crystal, space group, case, functional, remark, result
K2CmCl5, "Pnma, no. 62", -, r2SCAN+rVV10, -, theoretical Eg (direct) 4.14 eV
MoPt3, "I4/mmm, no. 139", -, DFT (LDA), -, average DOS within approximately ±0.2 eV of the Fermi level 0.778 states/eV per atom; avg. Fermi velocity vF 4.249 10⁵ m/s
La6Pt5Cu, "P-1, no. 2", -, DFT (r2SCAN), -, average Bader volume of La 21.8 Å^3; average Bader volume of Pt 29.5 Å^3; average Bader volume of Cu 21.4 Å^3
Mn2FeRu, "F-43m, no. 216", -, DFT (r2SCAN), -, nearest-neighbour Mn–Fe distance 2.61 Å; first-neighbor distance r(Mn–Mn) 2.61 Å; nearest-neighbour Mn–Ru distance 2.61 Å
Nb2MoReAu2, "P4mm, no. 99", -, DFT (r2SCAN), -, D_calc 14.20 g/cm^3; E_coh 5.53 eV/atom; DOS at EF 1.018 per eV per atom
Ta2Co2AlSb, I-42d, "(110) surface, ending in Ta2Co2AlSb over Ta2Co2AlSb, from the bulk band edges", hybrid DFT (HSE06), -, surface electron affinity χ 3.54 eV
BeIn2SiN4, "I-42m, no. 121", -, PET-OMat-S (machine-learned potential), -, G_Hill 87.08 GPa; VRH Young's modulus 219.8 GPa; second-order elastic constant C11 235.4 GPa; second-order elastic constant C12 96.19 GPa; second-order elastic constant C13 119.7 GPa; second-order elastic constant C33 245.8 GPa
wolframite-type scandium orthoniobate, "P2/c, no. 13", -, DFT (r2SCAN), -, volume per atom 11.6 Å^3/atom
α-zirconium(IV) molybdate, -, -, r2SCAN+rVV10, -, B/G ratio 1.92; longitudinal elastic wave velocity (vl) 3.81 km/s; shear sound velocity 2.11 km/s; mean acoustic wave velocity 2.35 km/s; θD 282 K; minimum lattice thermal conductivity κ_min 0.73 W/m·K
VSn2PtS8, "P-3m1, no. 164", spins ferromagnetic, TM, -, total magnetic moment per atom 0.08 μ_B/atom
Zn3SiGe2P6, C2, -, r2SCAN+SOC, -, formation enthalpy -0.29 eV/atom
Sb3Al2P4As, "R3m, no. 160", -, DFT-PBEsol, doubtful: it relaxed to a cell whose proportions differ from the given one's by over 8%, volume per atom 26.3 Å^3/atom
ScCuZn2, "F-43m, no. 216", -, DFT (r2SCAN), -, 11 component of the elastic stiffness tensor in Voigt notation 133 GPa; 12 component of the elastic stiffness tensor in Voigt notation 87.3 GPa; 44 component of the elastic stiffness tensor in Voigt notation 65.3 GPa
Ba4CaMo3O12, Immm, -, r2SCAN+U, -, Ca quadrupolar coupling constant CQ (absolute value) 2.44 MHz; highest pure quadrupole resonance frequency of calcium 0.509 MHz
Ru6ZnAl5, "Immm, no. 71", -, DFT (r2SCAN), -, 11 component of the elastic stiffness tensor in Voigt notation 387 GPa; 12 component of the elastic stiffness tensor in Voigt notation 165 GPa; 13 component of the elastic stiffness tensor in Voigt notation 105 GPa; 22 component of the elastic stiffness tensor in Voigt notation 329 GPa; 23 component of the elastic stiffness tensor in Voigt notation 164 GPa; 33 component of the elastic stiffness tensor in Voigt notation 387 GPa
tetragonal lanthanum oxide fluoride(001), -, "outermost layer a half layer of F, subsurface La, from the bulk band edges", hybrid DFT (HSE06), -, surface ionisation energy 7.62 eV